First-principles data

KRa2Cr2F11 [I4/mmm] | r2SCAN+U shifted to the HSE06 gap | direct-transition absorption onset at α = 1 × 10⁴ cm⁻¹: 6.88 eV | calculated absorption onset energy minus bandgap: 1.03 eV | direct-transition absorption onset at α = 10 × 10⁴ cm⁻¹: 6.91 eV | linear absorption coefficient (direct transitions, 589 nm): 0.00 per μm | ideal solar cell efficiency for a 0.5 μm thick absorber with direct absorption only: 0.0 %
BaY$_{3}$F$_{11}$ [Pmma] | r2SCAN shifted to the HSE06 gap | direct-transition absorption onset at α = 1 × 10⁴ cm⁻¹: 8.10 eV | calculated absorption onset energy minus bandgap: 0.36 eV | direct-transition absorption onset at α = 10 × 10⁴ cm⁻¹: 9.53 eV | linear absorption coefficient (direct transitions, 589 nm): 0.00 per μm | ideal solar cell efficiency for a 0.5 μm thick absorber with direct absorption only: 0.0 %
farringtonite-type MgCo$_{2}$(PO$_{4}$)$_{2}$ | r2SCAN+U shifted to the HSE06 gap | direct-transition absorption onset at α = 1 × 10⁴ cm⁻¹: 4.95 eV | calculated absorption onset energy minus bandgap: 0.01 eV | direct-transition absorption onset at α = 10 × 10⁴ cm⁻¹: 6.38 eV | linear absorption coefficient (direct transitions, 589 nm): 0.00 per μm | ideal solar cell efficiency for a 0.5 μm thick absorber with direct absorption only: 0.0 %
PtCrSbO$_{6}$ [P4$_{2}$nm] | r2SCAN+U shifted to the HSE06 gap | direct-transition absorption onset at α = 1 × 10⁴ cm⁻¹: 3.40 eV | calculated absorption onset energy minus bandgap: 0.50 eV | direct-transition absorption onset at α = 10 × 10⁴ cm⁻¹: 4.25 eV | linear absorption coefficient (direct transitions, 589 nm): 0.00 per μm | ideal solar cell efficiency for a 0.5 μm thick absorber with direct absorption only: 2.3 %
ordered LaI$_{1.5}$Cl$_{1.5}$ [P-6] | r2SCAN+rVV10 shifted to the HSE06 gap | direct-transition absorption onset at α = 1 × 10⁴ cm⁻¹: 3.91 eV | calculated absorption onset energy minus bandgap: 0.06 eV | direct-transition absorption onset at α = 10 × 10⁴ cm⁻¹: 4.17 eV | linear absorption coefficient (direct transitions, 589 nm): 0.00 per μm | ideal solar cell efficiency for a 0.5 μm thick absorber with direct absorption only: 0.1 %
rhombohedral PbNb2O6 [R3m] | r2SCAN shifted to the HSE06 gap | direct-transition absorption onset at α = 1 × 10⁴ cm⁻¹: 4.38 eV | calculated absorption onset energy minus bandgap: 0.36 eV | direct-transition absorption onset at α = 10 × 10⁴ cm⁻¹: 4.80 eV | linear absorption coefficient (direct transitions, 589 nm): 0.00 per μm | ideal solar cell efficiency for a 0.5 μm thick absorber with direct absorption only: 0.0 %
InCrO$_{4}$F [C2/m] | r2SCAN shifted to the HSE06 gap | direct-transition absorption onset at α = 1 × 10⁴ cm⁻¹: 3.93 eV | calculated absorption onset energy minus bandgap: 0.10 eV | direct-transition absorption onset at α = 10 × 10⁴ cm⁻¹: 4.24 eV | linear absorption coefficient (direct transitions, 589 nm): 0.00 per μm | ideal solar cell efficiency for a 0.5 μm thick absorber with direct absorption only: 0.1 %
RbLiTeO3·2H2O [P1] | r2SCAN shifted to the HSE06 gap | direct-transition absorption onset at α = 1 × 10⁴ cm⁻¹: 5.63 eV | calculated absorption onset energy minus bandgap: 0.41 eV | direct-transition absorption onset at α = 10 × 10⁴ cm⁻¹: 5.67 eV | linear absorption coefficient (direct transitions, 589 nm): 0.00 per μm | ideal solar cell efficiency for a 0.5 μm thick absorber with direct absorption only: 0.0 %
C6H34B20N2O2 [P-1] | r2SCAN+rVV10 shifted to the HSE06 gap | direct-transition absorption onset at α = 1 × 10⁴ cm⁻¹: 4.07 eV | calculated absorption onset energy minus bandgap: 0.17 eV | direct-transition absorption onset at α = 10 × 10⁴ cm⁻¹: 4.35 eV | linear absorption coefficient (direct transitions, 589 nm): 0.00 per μm | ideal solar cell efficiency for a 0.5 μm thick absorber with direct absorption only: 0.0 %
RbCoBr2F [P21/m] | r2SCAN+U+rVV10 shifted to the HSE06 gap | direct-transition absorption onset at α = 1 × 10⁴ cm⁻¹: 4.33 eV | calculated absorption onset energy minus bandgap: 0.23 eV | direct-transition absorption onset at α = 10 × 10⁴ cm⁻¹: 4.91 eV | linear absorption coefficient (direct transitions, 589 nm): 0.00 per μm | ideal solar cell efficiency for a 0.5 μm thick absorber with direct absorption only: 0.0 %
FePCl$_{8}$ [Pbcm] | r2SCAN+U+rVV10 shifted to the HSE06 gap | direct-transition absorption onset at α = 1 × 10⁴ cm⁻¹: 3.86 eV | calculated absorption onset energy minus bandgap: 0.09 eV | direct-transition absorption onset at α = 10 × 10⁴ cm⁻¹: 3.92 eV | linear absorption coefficient (direct transitions, 589 nm): 0.00 per μm | ideal solar cell efficiency for a 0.5 μm thick absorber with direct absorption only: 0.2 %
Ra2TcF8 [C2/m] | r2SCAN shifted to the HSE06 gap | direct-transition absorption onset at α = 1 × 10⁴ cm⁻¹: 6.06 eV | calculated absorption onset energy minus bandgap: 1.74 eV | direct-transition absorption onset at α = 10 × 10⁴ cm⁻¹: 7.37 eV | linear absorption coefficient (direct transitions, 589 nm): 0.00 per μm | ideal solar cell efficiency for a 0.5 μm thick absorber with direct absorption only: 0.0 %